First-principles data

DFT-PBEsol gives tetragonal K3Re2OBr10 (I4/mmm) a unit cell volume (32 atoms) of 962.6 Å³ and a volume per atom of 30.08 Å³. DFT-r2SCAN gives monoclinic Zn2HfSnO6 (P2_1/c) a volume of the unit cell of 222.8 Å³ and a number of atoms in the cell of 20. r2SCAN+rVV10 gives MgCdIn2Cl6 (P4mm) a unit cell volume of 259.0 Å³ and a number of formula units Z of 1. MACE-MPA-0 (machine-learned potential) predicts that tetragonal RbKPb2Cl6 (P4/mmm) has a unit cell volume of 373.0 Å³ and a number of atoms in the cell of 10. DFT-r2SCAN gives orthorhombic Sr3La4C14 (Immm) a conventional cell volume of 743.0 Å³ and a number of atoms in the cell of 42. AM05 gives L11 PtCu (R-3m) a unit cell volume (hexagonal axes, Z = 3) of 79.90 Å³. DFT-r2SCAN predicts that tetragonal Pb3Br2F4 (I4/mmm) has a conventional cell volume of 373.5 Å³, a number of atoms in the cell of 18 and a volume per atom of 20.75 Å³. LDA+U predicts that tetragonal MgPbTi2O6 (I4mm) (remark: doubtful: it relaxed to a cell whose proportions differ from the given one's by over 8%) has a unit cell volume (20 atoms) of 239.2 Å³. SevenNet-l3i5 (machine-learned potential) predicts that monoclinic CeHf3Si4 (Pm) has a unit cell volume of 147.6 Å³, a number of atoms in the cell of 8 and a volume per atom of 18.45 Å³. PBE+D3(BJ) gives cubic Mg2Sn a volume of the conventional unit cell (12 atoms) of 303.9 Å³ and a volume per atom of 25.32 Å³. DFT-HSE06 gives monoclinic ZrO2 (C2/m) a cell volume V (Z = 8) of 354.0 Å³. DFT-PBEsol gives rhombohedral Au4Ag3In3Sn2 (R3m) a unit-cell volume (hexagonal axes) of 803.5 Å³ and a number of atoms in the cell of 36. r2SCAN+rVV10 gives Th2Cu2Sn (Cmmm) a unit cell volume (Z = 2) of 226.2 Å³. PET-OMAD-S (machine-learned potential) gives orthorhombic PtAlO4 (Pmmm) a volume of the unit cell (12 atoms) of 119.9 Å³. DFT-r2SCAN predicts that tetragonal NaZnBi (P4/nmm) has a conventional cell volume (6 atoms) of 154.0 Å³. DFT-r2SCAN gives rhombohedral Ba8PdTe5O24 (R3m) a unit cell volume (hexagonal axes, 114 atoms) of 1731 Å³. SevenNet-l3i5 (machine-learned potential) gives trigonal KLuFeCl6 (P312) a unit-cell volume (Z = 1) of 260.3 Å³. DFT-PBEsol gives rhombohedral BiZnF6 (R-3) a cell volume V (hexagonal axes) of 406.1 Å³ and a number of formula units Z of 3. DFT-PBE gives ScAlB2N4 (Pm) a cell volume of 78.22 Å³ and a number of formula units Z of 1. PET-OMAD-S (machine-learned potential) predicts that monoclinic TiIrSi2 (P2_1/m) has a volume of the conventional unit cell (8 atoms) of 111.4 Å³. DFT-PBEsol gives orthorhombic Rb2Pt3Te4 (Fmmm) a unit-cell volume (36 atoms) of 1118 Å³. DFT-r2SCAN gives DyZr3N2 (P2/m) a cell volume V (Z = 12) of 1222 Å³. SevenNet-0 (machine-learned potential) predicts that rhombohedral PbTi2ZrO6 (R32) has a unit cell volume (hexagonal axes, Z = 3) of 360.8 Å³. DFT-r2SCAN predicts that orthorhombic VMn (Imma) has a conventional cell volume of 93.32 Å³, a number of formula units Z of 4 and a volume per atom of 11.66 Å³. DFT (LDA) predicts that cubic Cs2PtF6 (Fm-3m) has a unit cell volume (Z = 4) of 649.8 Å³ and a volume per atom of 18.05 Å³. r2SCAN+SOC gives theta-TaN (P-6m2) a unit cell volume (2 atoms) of 21.51 Å³ and a volume per atom of 10.76 Å³. DFT-r2SCAN predicts that SrEuMnO4 (I4mm) has a cell volume V of 179.8 Å³, a number of atoms in the cell of 14 and a volume per atom of 12.84 Å³. DFT-PBEsol gives PdPt2NiGe2 (P3m1) a conventional cell volume (Z = 1) of 88.37 Å³. r2SCAN+rVV10 predicts that NiAs-type MgTe (P63/mmc) has a unit cell volume of 104.2 Å³ and a number of formula units Z of 2. r2SCAN+rVV10 predicts that CsIn3Cl8 (P-3m1) has a volume of the unit cell (12 atoms) of 494.4 Å³. LAK predicts that cubic GaN has a unit cell volume of 94.08 Å³, a number of atoms in the cell of 8 and a volume per atom of 11.76 Å³. r2SCAN+rVV10 predicts that orthorhombic BaIn2O4 (Pnma) has a volume of the unit cell (Z = 4) of 393.4 Å³ and a volume per atom of 14.05 Å³.